DFT results

Formula & Space group & Case & Theory & Remark & Result \\
\hline
MgSb$_{2}$H$_{2}$F$_{14}$ & Pnma & - & r2SCAN & - & electrons per atom (filled shells, F 2p) 5.6; band centre from the valence band top (filled shells, F 2p) -1.69 eV \\
CsLiCdF$_{4}$ & P2$_{1}$/m & - & r2SCAN shifted to the HSE06 gap & - & onset of direct absorption at 1 per μm 6.81 eV; calculated onset above band gap 0.25 eV; onset of direct absorption at 10 per μm 7.38 eV; direct absorption at 589 nm 0.00 per μm; efficiency of an ideal solar cell 0.5 μm thick by direct absorption 0.0 % \\
CsTlTi$_{2}$O$_{5}$ & Cm & (110) slab & r2SCAN & - & surface energy 0.5 J/m2 \\
Fm-3m Pt(100) on Pa-3 ZnSe2(100) & - & - & r2SCAN+rVV10 & this method failed a lab check: work of separation & work of separation 2.43 J/m² \\
EuIn$_{2}$ & P6$_{3}$/mmc & - & r2SCAN & - & electrons per atom (filled shells, Eu 5d) 1.6; band centre from the Fermi level (filled shells, Eu 5d) -2.79 eV; electrons per atom (filled shells, Eu 4f) 6.9; band centre from the Fermi level (filled shells, Eu 4f) -0.37 eV; electrons per atom (filled shells, In 5s) 1.0; band centre from the Fermi level (filled shells, In 5s) -6.00 eV \\
UTeS & Pnma & (101) surface, ending in Te over U & r2SCAN & - & work function 4.9 eV \\
C$_{7}$H$_{7}$NO$_{6}$Zn & C2/c & - & r2SCAN+rVV10 & - & vibrational free energy (50 K) 186 meV/atom; vibrational free energy (100 K) 185 meV/atom; vibrational free energy (200 K) 179 meV/atom; vibrational free energy (298 K) 169 meV/atom; vibrational free energy (600 K) 116 meV/atom; vibrational free energy (1000 K) 7 meV/atom \\
Na$_{2}$PtF$_{6}$ (sodium hexafluoroplatinate) & P321 & - & r2SCAN & - & mean longitudinal polar phonon 33 meV \\
SrZn$_{2}$Al$_{4}$ & Cmmm & - & r2SCAN & - & states at the Fermi level per eV per atom of its element (Sr 4d) 0.30; states at the Fermi level per eV per atom of its element (Zn 3d) 0.008; states at the Fermi level per eV per atom of its element (Al 3p) 0.25 \\
alpha-TiNI & Pmmn & electrons & HSE06 + SOC & - & Seebeck coefficient at 900 K (doping 1e+18 per cm³) -41 μV/K; Seebeck coefficient at 900 K (doping 1e+19 per cm³) -275 μV/K; Seebeck coefficient at 900 K (doping 1e+20 per cm³) -158 μV/K \\
Ga$_{2}$Al$_{2}$N$_{3}$As & Cm & - & PBEsol & - & volume 14 Å³/atom \\
KInSiSe2S & C2/m & - & r2SCAN+rVV10 & - & mean Bader basin volume (K) 22.1 Å³; mean Bader basin volume (In) 29.7 Å³; mean Bader basin volume (Si) 7.2 Å³; mean Bader basin volume (Se) 38.3 Å³; mean Bader basin volume (S) 32.0 Å³ \\